Calculated properties

1. NbTa3Li4O12 (R3), Ta-on-Nb antisite defect (Ta_Nb): r2SCAN with HSE06 band edges number of unpaired electrons (q = +3) 1, number of unpaired electrons (q = +2) 0.00, number of unpaired electrons (q = +1) 1, number of unpaired electrons (q = 0) 0.00
2. ordered Cd0.25Zn0.75Se (Amm2), Se-on-Zn antisite defect (Se_Zn), site 4e at 0.5 0.25 0.25: r2SCAN+rVV10 with HSE06 band edges (remark: further charges may be stable) number of unpaired electrons (q = +2) 0.00, number of unpaired electrons (q = +1) 1, number of unpaired electrons (q = 0) 0.00, number of unpaired electrons (q = -2) 0.00
3. NaI3O8 (P-4), N on the O site (N_O), site 4h at 0.09 0.73 0.14: r2SCAN with HSE06 band edges (remark: further charges may be stable) number of unpaired electrons (q = +3) 0.00, number of unpaired electrons (q = +2) 1, number of unpaired electrons (q = -1) 0.00
4. Sr3TeS2 (Immm), interstitial Te (Te_i): r2SCAN+rVV10 with HSE06 band edges number of unpaired electrons (q = +1) 1, number of unpaired electrons (q = 0) 0.00